ferroelectric orthorhombic HfO2, P interstitial defect (P_i)
functional: DD-RSH-CAM
(5+/3+) charge transition level above the VBM: 3.32 eV
(5+/3+) charge transition level below the CBM: 3.87 eV
(3+/+) charge transition level above the VBM: 4.33 eV
(3+/+) charge transition level below the CBM: 2.86 eV
(+/-) charge transition level above the VBM: 4.56 eV
(+/-) charge transition level below the CBM: 2.62 eV

LiDyP4O12 [C2/c, no. 15]
functional: r2SCAN
me* (DOS): 0.53 mₑ
Nc at 300 K: 9.7e+18 per cm³
CB1–CB2 separation: 0.62 eV
hole effective mass: 20 mₑ
density-of-states mass md* for holes: 15 mₑ
VB effective density of states at 300 K: 1.4e+21 per cm³

NaPrS2 [R-3m, no. 166], (11-20) surface, 8.1 Å thick film
functional: PBEsol
DOS near EF (about ±0.2 eV): 1.609 states/eV per atom
spin polarization near the Fermi level: 100 %
largest single-site spin moment (m_max): 1.994 μB

Sr4PdO6 [R-3c, no. 167], at T = 600 K
functional: r2SCAN
κph: 2.1 W/(m K)
lattice thermal conductivity κ_pure of isotopically pure material: 2.1 W/(m K)
lattice thermal conductivity of a polycrystal with 100 nm grains: 1.8 W/(m K)
lattice thermal diffusivity αL: 0.77 mm²/s
ρc_v: 2.68 MJ/(m³ K)
heat-capacity-weighted anharmonic phonon linewidth as a percentage of frequency: 4.2

Sr2HfSnO6 [P21/c]
functional: r2SCAN
ΔEf: -3.1 eV per atom

TlGdTe2 [R-3m, no. 166], at T = 300 K
functional: r2SCAN+rVV10
a-axis lattice thermal conductivity of a single 100 nm grain: 1.1 W/(m K)
intragrain lattice thermal conductivity along b for a grain size of 100 nm: 1.1 W/(m K)
lattice contribution to the thermal conductivity along c within one grain of size 100 nm: 0.79 W/(m K)

Co0.45Fe0.2B0.35 metallic glass
functional: r2SCAN
remark: a learned potential made the glass
ρ: 7.60 g/cm3

C8H5CuN7O2 [P-1, no. 2]
functional: r2SCAN+rVV10
me* (DOS): 11 mₑ
Nc at 300 K: 9.5e+20 per cm³
energy separation to the next conduction band of the same spin: 0.11 eV
absolute energy difference between the majority- and minority-spin conduction band edges: 0.94 eV
hole effective mass: 25 mₑ
hole eff. mass (in-plane): 19 mₑ

Mg2TaN3 [C2/m, no. 12]
functional: r2SCAN
remark: without LO-TO splitting
highest optical phonon frequency at Γ: 730 cm-1

Fm-3m NaI(110) on Cmce P(010), fit 2
functional: r2SCAN+rVV10
interfacial work of separation: 0.238 J m⁻²
shortest nearest-neighbour distance across the interface: 3.59 Å
interface dipole: 0.232 eV

Tb3ReO7 [Amm2]
functional: HSE06
remark: 4f moments left out
maximum absolute local magnetic moment on Re (atomic-sphere integration): 0.87 μB

Ba8As5F [I-4, no. 82]
functional: r2SCAN + SOC
remark: The undoped crystal's own electrons and holes change the coefficient by 10 μV/K or more up to 10¹⁸ per cm³ at 900 K, and the second set's often at heavier doping and lower temperature too. Those values hang on the gap, and on giving electrons and holes the same relaxation time. r2SCAN usually makes a gap too narrow. HSE06 gives these bands a gap of 1.40 eV
intrinsic a-axis thermopower at 900 K: -181 μV K⁻¹
c-axis Seebeck coefficient αc (undoped, T = 600 K): -687 μV K⁻¹
c-axis Seebeck coefficient αc (undoped, T = 900 K): -525 μV K⁻¹

NiPtCuIn [F-43m, no. 216]
functional: r2SCAN
Fermi-level DOS projected onto Ni 3d orbitals (per eV per Ni atom): 0.71
Fermi-level DOS projected onto Pt 5d orbitals (per eV per Pt atom): 0.35
Fermi-level DOS projected onto Cu 3d orbitals (per eV per Cu atom): 0.10
Fermi-level DOS projected onto In 5s orbitals (per eV per In atom): 0.069
Fermi-level DOS projected onto In 5p orbitals (per eV per In atom): 0.32

ordered Mg0.8Zn0.2Se [R3m, no. 160], Pr incorporated on the Zn sublattice (PrZn), growth conditions most conducive to defect formation
functional: r2SCAN+rVV10 with HSE06 band edges
remark: further charges may be stable
ΔEf(q = +1) with the Fermi energy at the VBM: -0.71 eV
ΔEf(q = 0) with the Fermi energy at the VBM: 2.23 eV
ΔEf(q = -1) with the Fermi energy at the VBM: 5.53 eV

CuMg(SeO4)2 [P21/c], (001) surface, ending in O over O, Se, O and O
functional: r2SCAN
outward displacement of the outermost O atoms relative to the slab centre: 0.00 Å

K3As (0001) [P6_3/mmc]/B4C (010) [Cm] interface
functional: r2SCAN+rVV10
interfacial work of separation: 0.91 J m⁻²
shortest nearest-neighbour distance across the interface: 2.10 Å
interface dipole: -3.32 eV

K6NbP4 [P6_3mc, no. 186]
functional: HSE06
computed Eg: 0.0 eV

Ca4Ru6O19 [I23, no. 197]
functional: r2SCAN
atomic volume: 13 Å³ per atom

YIn3S6 [P2_1/m, no. 11], vacant S site (VS), crystallographic site 2e at (0.1, 0.25, 0.45), synthesis conditions most favoring the defect
functional: r2SCAN with HSE06 band edges
remark: further charges may be stable
ΔEf(q = +2) with the Fermi energy at the VBM: -1.57 eV
ΔEf(q = 0) with the Fermi energy at the VBM: 0.90 eV

Y2MgF8 [C2/m, no. 12], hole-type charge carriers
functional: r2SCAN + SOC
remark: The holes are so heavy that they may hop rather than move in bands, which the calculation assumes
peak relaxation-time-normalized power factor at 300 K: 14 ×10¹⁰ W/(m K² s)
peak relaxation-time-normalized power factor at 600 K: 16 ×10¹⁰ W/(m K² s)
peak relaxation-time-normalized power factor at 900 K: 17 ×10¹⁰ W/(m K² s)

Y4SbAsTe2 [P2/m, no. 10]
functional: r2SCAN+rVV10
intensity reflection coefficient at 450 nm: 31 %
intensity reflection coefficient at 550 nm: 27 %
intensity reflection coefficient at 633 nm: 24 %
intensity reflection coefficient at 650 nm: 23 %

Sr2ScTaO6 [P4/mmm, no. 123], fixed Ba2ScTaO6 cell
functional: r2SCAN
lowest zone-center optical phonon frequency (negative if imaginary): -115.2 cm-1

ZnHfN2 [P3m1, no. 156]
functional: r2SCAN
pressure coefficient of the band gap dE_g/dP: 1.5 meV/GPa
computed dE_g/d ln V: -0.30 eV
computed derivative of the smallest direct gap with respect to ln V: -6.56 eV
bulk modulus B: 200 GPa

RbKH [R-3m, no. 166]
functional: HSE06
computed Eg: 0.0 eV